Simulation summary

| Compound | Symmetry | System | Method | Remark | Formation energy with Fermi level in mid gap [eV] |
|---|---|---|---|---|---|
| monoclinic GaLiSi2O6 | C2/c | vacant gallium site, under the most favorable growth conditions for the defect | r2SCAN with HSE06 band edges | The perfect crystal gains by a distortion that a defect or a carrier set off in another calculation, so it is probably unstable at 0 K, and these numbers are for the undistorted form | 3.61 |
| monoclinic ZnY2O4 | C2/m | substitutional aluminum on the zinc site, under the most favorable growth conditions for the defect | r2SCAN with HSE06 band edges | further charges may be stable | -0.13 |
| triclinic AuPS4 | P-1 | substitutional oxygen on the sulfur site, Wyckoff 2i, x = 0.19, y = 0.77, z = 0.48, growth conditions giving the defect its lowest formation energy | r2SCAN+rVV10 with HSE06 band edges | - | 0.99 |
| monoclinic Cu2SiS3 | - | silicon-on-copper antisite, Wyckoff 4a (0, 0.09, 0), at the chemical potential limit that most favors the defect | r2SCAN with HSE06 band edges | further charges may be stable | 3.10 |
| tetragonal BeZnGe2N4 | I-4 | substitutional oxygen on the nitrogen site, reservoirs: phases into which the host would decompose | r2SCAN with HSE06 band edges | - | 1.43 |
| monoclinic CdMg5O6 | C2/m | hydrogen at an interstitial site, under the most favorable growth conditions for the defect | r2SCAN with HSE06 band edges | - | 1.69 |
| LaSi2P6 | Cmc21 | La vacancy, site 4a at 0 0.31 0.98, in the growth that favours it most | r2SCAN with HSE06 band edges | further charges may be stable | 2.10 |
| BiSc(BO3)2 | R-3 | Bi vacancy, in the growth that favours it most | r2SCAN with HSE06 band edges | - | 1.20 |
| tetragonal Al4C2SeS | I-4 | vacant selenium site, under the most favorable growth conditions for the defect | r2SCAN with HSE06 band edges | further charges may be stable | 1.76 |
| cubic SiAs4Se8 | F-43m | substitutional nitrogen on the selenium site, 16e (0.12, 0.12, 0.12), under optimal growth conditions for forming this defect | r2SCAN+rVV10 with HSE06 band edges | - | 2.13 |
| monoclinic InTm2Na3Se6 | C2/m | thulium-on-sodium antisite, 4g (0, 0.33, 0), in the defect's most favourable growth limit | r2SCAN+rVV10 with HSE06 band edges | further charges may be stable | 0.15 |
| monoclinic Be2Si2As3P | C2 | silicon-on-beryllium antisite, under the most favorable growth conditions for the defect | r2SCAN with HSE06 band edges | further charges may be stable | 1.17 |
| hexagonal MoW2Se2S4 | P-6m2 | tungsten-on-molybdenum antisite, under the most favorable growth conditions for the defect | r2SCAN+rVV10 with HSE06 band edges | - | 0.02 |
| AlF3 | Cmcm | Be on Al's site, site 4a at 0 0 0, in the growth that favours it most | r2SCAN with HSE06 band edges | further charges may be stable | 0.14 |
| rhombohedral Rb2CdSe2O6 | R-3m | substitutional nitrogen on the oxygen site, under the most favorable growth conditions for the defect | r2SCAN with HSE06 band edges | - | 3.72 |
| orthorhombic NbMg2LaN4 | Pmn21 | substitutional cobalt on the magnesium site, under the most favorable growth conditions for the defect | r2SCAN with HSE06 band edges | - | 1.62 |
| Zn3Se2S | Cc | Cr on Zn's site, site 4a at 0.02 0.42 0.01, in the growth that favours it most | r2SCAN with HSE06 band edges | - | 0.96 |
| rhombohedral KZn2BO3Cl2 | R32 | hydrogen at an interstitial site, under the most favorable growth conditions for the defect | r2SCAN with HSE06 band edges | - | 1.32 |
| Y3CuSiS7 | P63 | N on S's site, site 6c at 0.11 0.58 0.74, in the growth that favours it most | r2SCAN with HSE06 band edges | - | 1.95 |
| orthorhombic magnesium sulphate | Pnma | substitutional aluminum on the magnesium site, under the most favorable growth conditions for the defect | r2SCAN with HSE06 band edges | further charges may be stable | 1.69 |
| cubic AlGa7As8 | F-43m | substitutional samarium on the gallium site, Wyckoff 4a (0, 0, 0), at the chemical potential limit that most favors the defect | r2SCAN with HSE06 band edges | - | 2.61 |
| monoclinic SnCdCu2Se3S | Cm | vacant sulfur site, under the most favorable growth conditions for the defect | r2SCAN with HSE06 band edges | further charges may be stable | 1.08 |
| MgPSeS2 | C2/m | Se vacancy, in the growth that favours it most | r2SCAN+rVV10 with HSE06 band edges | further charges may be stable | 1.02 |
| orthorhombic BeSiAsP | I212121 | arsenic-on-phosphorus antisite, under the most favorable growth conditions for the defect | r2SCAN with HSE06 band edges | - | 0.03 |